Calculated properties

magnesium carbodiimide (MgCN2) (space group R-3m) was studied in r2SCAN+rVV10, harmonic, where its ratio of the lowest phonon gap's upper edge to its lower (1 if there is no gap) by r2SCAN equals 1.24, its zero-point energy by r2SCAN equals 111.7 meV per atom and its vibrational entropy at 298 K by r2SCAN equals 55.6 J/(mol K).

MgHg3Se4 (space group I-42m) was studied in r2SCAN+rVV10, where its isochoric heat capacity (50 K) equals 95.2 J/(mol K), its isochoric heat capacity (100 K) equals 148.8 J/(mol K), its isochoric heat capacity (200 K) equals 182.4 J/(mol K), its isochoric heat capacity (298 K) equals 191.2 J/(mol K), its isochoric heat capacity (600 K) equals 197.6 J/(mol K) and its isochoric heat capacity (1000 K) equals 198.4 J/(mol K).

Within r2SCAN, Pt2PdCa3 (space group Cmmm) is found to have an energy above hull of 34 meV/atom, a cohesive energy of 4.47 eV/atom, a states at Fermi level of 0.26 per eV per atom, an unenhanced Sommerfeld coefficient of 3.66 mJ/(mol K²), a density of 8.12 g/cm³ and a formation energy with spin-orbit coupling of -0.801 eV/atom.

Ce5Cr2S12 (space group C2/m) was studied in r2SCAN, where its energy above hull equals 27 meV/atom, its cohesive energy equals 5.15 eV/atom, its states at Fermi level equals 1.04 per eV per atom, its unenhanced Sommerfeld coefficient equals 46.6 mJ/(mol K²) and its density equals 4.45 g/cm³.

Zn4ZrHf (space group Immm) was studied in r2SCAN, where its energy above hull equals 15 meV/atom, its cohesive energy equals 3.31 eV/atom, its states at Fermi level equals 0.57 per eV per atom, its unenhanced Sommerfeld coefficient equals 8.10 mJ/(mol K²), its density equals 8.78 g/cm³ and its formation energy with spin-orbit coupling equals -0.316 eV/atom.

Within r2SCAN, NiRh4Pt3 (space group I4/mmm) is found to have an energy above hull of 33 meV/atom, a cohesive energy of 5.46 eV/atom, a states at Fermi level of 1.24 per eV per atom, an unenhanced Sommerfeld coefficient of 23.28 mJ/(mol K²), a density of 15.6 g/cm³ and a formation energy with spin-orbit coupling of -0.030 eV/atom.

Sc2IrGa3 (space group P63/mmc) was studied in r2SCAN, where its energy above hull equals 24 meV/atom, its cohesive energy equals 4.78 eV/atom, its states at Fermi level equals 0.16 per eV per atom, its unenhanced Sommerfeld coefficient equals 2.22 mJ/(mol K²), its density equals 8.20 g/cm³ and its formation energy with spin-orbit coupling equals -0.829 eV/atom.

PtNi3O (space group Pm-3m) was studied in r2SCAN, where its energy above hull equals 264 meV/atom, its cohesive energy equals 4.76 eV/atom, its states at Fermi level equals 0.61 per eV per atom, its unenhanced Sommerfeld coefficient equals 7.15 mJ/(mol K²), its density equals 11.41 g/cm³ and its formation energy with spin-orbit coupling equals -0.253 eV/atom.

Sn2MnTl3Te6 (space group C2/m) was studied in r2SCAN+rVV10, where its energy above hull equals 28 meV/atom, its cohesive energy equals 3.04 eV/atom, its states at Fermi level equals 0.51 per eV per atom, its unenhanced Sommerfeld coefficient equals 14.4 mJ/(mol K²), its density equals 7.49 g/cm³ and its formation energy with spin-orbit coupling equals -0.309 eV/atom.

Within PET-OMAD-S (machine-learned potential), Ru2HfSi (space group Fm-3m) is found to have a lowest optical phonon at the zone centre (negative if imaginary) of 193.8 cm⁻¹, a mean linear thermal expansion coefficient at 300 K of 6.592 10⁻⁶/K, a mean Grüneisen parameter at 300 K of 1.766, a heat capacity at constant pressure at 300 K of 92.28 J/(mol K) and an entropy at 298.15 K of 109.64 J/(mol K).

UCe2N4 (space group Pbam) was studied in r2SCAN, where its energy above hull equals 0.0 meV/atom, its cohesive energy equals 6.37 eV/atom, its states at Fermi level equals 0.83 per eV per atom, its unenhanced Sommerfeld coefficient equals 13.72 mJ/(mol K²), its density equals 8.83 g/cm³ and its formation energy with spin-orbit coupling equals -1.743 eV/atom.

Rh5Sc (space group Cmmm) was studied in PBEsol+DMFT, where its electronic heat capacity coefficient γ equals 18.732 mJ/(mol K²).

Al2PdNiMg4 (space group P-6m2) (SL with (m, n) = (1, 1)) was studied in PBEsol+DMFT, where its electronic heat capacity coefficient γ equals 6.456 mJ/(mol K²).

Within r2SCAN+rVV10, ZrPdBa2Se5 (space group Cmc21) is found to have an energy above hull of 121 meV/atom, a cohesive energy of 4.75 eV/atom, a states at Fermi level of 0.36 per eV per atom, an unenhanced Sommerfeld coefficient of 7.65 mJ/(mol K²) and a density of 5.93 g/cm³.

Within r2SCAN, RhSrF6 (space group P-1) is found to have a vibrational entropy (50 K) of 19.2 J/(mol K), a vibrational entropy (100 K) of 61.6 J/(mol K), a vibrational entropy (200 K) of 140.8 J/(mol K), a vibrational entropy (298 K) of 202.4 J/(mol K), a vibrational entropy (600 K) of 328.0 J/(mol K) and a vibrational entropy (1000 K) of 426.4 J/(mol K).

Within r2SCAN+rVV10, BiSnZr (space group P4/nmm) is found to have an energy above hull of 0.0 meV/atom, a cohesive energy of 4.45 eV/atom, a states at Fermi level of 0.39 per eV per atom, an unenhanced Sommerfeld coefficient of 2.76 mJ/(mol K²), a density of 9.37 g/cm³ and a formation energy with spin-orbit coupling of -0.446 eV/atom.